Simulation summary

1. BaNi2(AsO4)2 in R-3: r2SCAN+U rms vibrational amplitude of barium along a single axis at T = 298 K 0.105 angstrom, rms vibrational amplitude of nickel along a single axis at T = 298 K 0.073 angstrom, rms vibrational amplitude of arsenic along a single axis at T = 298 K 0.068 angstrom, rms vibrational amplitude of oxygen along a single axis at T = 298 K 0.090 angstrom
2. Zn2Sc6O in Fm-3m, on the lattice of Mg2Sc6O: HSEsol lowest q = 0 optical phonon frequency ν_opt (minus sign if imaginary) -59.71 1/cm
3. Nb3Sb(PO4)6 in Pc: DFT (r2SCAN) mean Bader effective charge Q_B of Nb 3.03 e, mean Bader effective charge Q_B of Sb 2.26 e, mean Bader effective charge Q_B of P 3.91 e, mean Bader effective charge Q_B of O -1.45 e
4. TiFeIrGa in F-43m: DFT (r2SCAN) average phonon frequency of the Ti atoms 268 1/cm, average phonon frequency of the Fe atoms 219 1/cm, average phonon frequency of the Ir atoms 142 1/cm, average phonon frequency of the Ga atoms 196 1/cm
5. Gd3(SeO3)4F in P6_3mc: DFT (r2SCAN) opposite-spin valence band edge below the VBM 0.05 eV, onset of opposite-spin states above the bottom of the conduction band 0.14 eV
6. PdIrVS4 in Imma: DFT (r2SCAN) V_zz(V) -4.53 ×10²¹ V/m², asymmetry parameter η of the V EFG tensor 0.40, V quadrupolar coupling constant C_Q (absolute value) 5.69 MHz, highest nuclear quadrupole resonance frequency of vanadium 1.20 MHz
7. Au5Zn3 in Immm: DFT (r2SCAN) free-carrier plasma frequency 7.95 eV, square root of the mean-square Fermi velocity 12.1 ×10⁵ m/s, ρ_0 × λ 9.68 ×10⁻¹⁶ Ω m², minimum plasma frequency 7.65 eV, maximum plasma frequency 8.10 eV, ρλ along the most favorable axis 9.09 ×10⁻¹⁶ Ω m²
8. AlN in P42/mnm: DFT (r2SCAN) G_Hill 108.2 GPa, E_VRH 275.0 GPa, elastic tensor component C11 284.1 GPa, elastic tensor component C12 152.4 GPa, elastic tensor component C13 129.2 GPa [measured: AlN (P63mc): shear modulus = 131 GPa; AlN (hexagonal, P63mc): Young's modulus = 350 GPa (ceramic, approximate)]
9. BaAl2Te4 in P4/nbm, F on the Te site: r2SCAN+rVV10 with HSE06 band edges number of unpaired spins in charge state +1 0.00, number of unpaired spins in charge state 0 1, number of unpaired spins in charge state -1 0.00
10. EuPd(IO3)4 in P1: DFT (r2SCAN) nearest-neighbour bond length d(I–O) 1.80 angstrom, nearest-neighbour bond length d(Pd–O) 2.02 angstrom, nearest-neighbour bond length d(Eu–O) 2.51 angstrom
11. Ba2PtGe in P21/m: DFT (r2SCAN) free-carrier plasma frequency 1.06 eV, square root of the mean-square Fermi velocity 2.61 ×10⁵ m/s, ρ_0 × λ 133 ×10⁻¹⁶ Ω m², minimum plasma frequency 0.61 eV, maximum plasma frequency 1.54 eV, ρλ along the most favorable axis 69.2 ×10⁻¹⁶ Ω m²
12. 2H-MoSe2, Mo monovacancy, in the growth that favours it most: r2SCAN+rVV10 with HSE06 band edges (remark: The perfect crystal gains by a distortion that a defect or a carrier set off in another calculation, so it is probably unstable at 0 K, and these numbers are for the undistorted form) formation energy E_f of the defect with charge +2 for a Fermi level at the top of the valence band 4.03 eV, formation energy E_f of the defect with charge +1 for a Fermi level at the top of the valence band 3.45 eV, formation energy E_f of the defect with charge 0 for a Fermi level at the top of the valence band 3.59 eV, formation energy E_f of the defect with charge -1 for a Fermi level at the top of the valence band 4.06 eV, formation energy E_f of the defect with charge -2 for a Fermi level at the top of the valence band 5.11 eV, formation energy E_f of the defect with charge -3 for a Fermi level at the top of the valence band 6.40 eV
13. Ac(OH)Br2 in P2_1/m: r2SCAN+rVV10 electron effective mass for density of states calculations 0.63 m_e, CB effective density of states at 300 K 1.3e+19 cm^-3, gap to the next-higher conduction band 0.98 eV, effective hole mass 1.6 m_e, m*_DOS,h 1.9 m_e, hole effective density of states (Nv) at 300 K 6.7e+19 cm^-3
14. In2CCl2 in P-3m1: hybrid DFT (HSE06) computed band gap 0.76 eV
15. La2NiIrO6 in P21/c: r2SCAN+U occupation n_5d per Ir atom 6.7, iridium 5d band centre (filled states only, valence band top at zero) -3.52 eV, occupation n_2p per O atom 4.9, oxygen 2p band centre (filled states only, valence band top at zero) -3.84 eV
16. KLi2VS4 in Ama2: hybrid DFT (HSE06) computed band gap 2.45 eV